## Cs4 S4 Sn1 (P-43n)
r2SCAN+rVV10 results
magnetic moment: 0.0 μB/atom

## YScGa (P-62m)
r2SCAN results
magnetic moment: 0.4 μB/atom

## wolframite-type ScNbO<sub>4</sub> (P2/c)
HSE06 results
magnetic moment: 0.0 μB/atom

## Al1 Sb3 V2 (P-4m2)
r2SCAN results
magnetic moment: 0.0 μB/atom

## O1 Sr2 Te1 (P4/nmm)
r2SCAN+rVV10 results
magnetic moment: 0.0 μB/atom

## Hg2 Se3 Zn1 (Cc)
r2SCAN+rVV10 results
magnetic moment: 0.0 μB/atom

## Bi8 Ni8 Pr7 Sr1 (F-43m)
HSE06 results
remark: 4f moments left out
magnetic moment: 0.0 μB/atom

## Sc1 Sn4 V6 (R-3m)
r2SCAN results
magnetic moment: 0.0 μB/atom